Calculated properties

r²SCAN+rVV10 predicts that YCuSnTeSe2 in Cmcm has a field gradient Vzz (Y) of 1.61 ×10²¹ V/m², a field gradient's asymmetry (Y) of 0.39, a field gradient Vzz (Cu) of 2.34 ×10²¹ V/m², a field gradient's asymmetry (Cu) of 0.63, a quadrupole coupling size (Cu) of 12.5 MHz and a highest NQR line (Cu) of 6.64 MHz. HSE06 gives F_O in a-O62.5Al25Si12.5 (mean over sites) (remark: this method missed its lab check; a learned potential made the glass; HSE06 spreads holes too much in silica; only 2 of 6 sites gave a value) a vertical level above valence band (charge -1 to 0) of 0.72 eV and a vertical level below conduction band (charge -1 to 0) of 4.94 eV. M05-2X gives brookite (titanium(IV) oxide) (+1.6% uniaxial strain along [001], other dimensions held) a calculated band gap of 7.4 eV. In experiments on unstrained TiO2 (brookite, Pbca), the band gap is 3.3 eV (approximate value). r²SCAN + SOC predicts that K1 O6 Sb1 W1 in No. 46 has a valence spin splitting of 1 meV, a conduction spin splitting of 30 meV and a conduction spin splitting coefficient α of 0.25 eV Å. HSE06+D3 predicts that potassium metaarsenate (KAsO3) in No. 19 has a magnetic moment of 0.0 μB/atom. r²SCAN+rVV10 predicts that Cd1 Cl2 F2 Rb2 in No. 139 (at 300 K) has a cubic forces at classical thermal displacements percent of harmonic of 29, a four phonon percent of heat carrying phonons scattering of 15 and a tunnelling percent of conductivity of 9. r²SCAN+rVV10 predicts that ordered W0.5Mo0.5Te1.5Se0.5 in No. 156 has an electrons per atom (filled shells, Te 5p) of 4.1, a band centre from the valence band top (filled shells, Te 5p) of -3.27 eV, an electrons per atom (filled shells, Se 4p) of 4.2 and a band centre from the valence band top (filled shells, Se 4p) of -3.84 eV. r²SCAN+rVV10 predicts that the Mo0.5W0.5Te2/MoTe2 vdW heterojunction has a binding energy of 17.1 meV/Å², a spacing of 3.90 Å and an interface dipole of 0.0186 eV.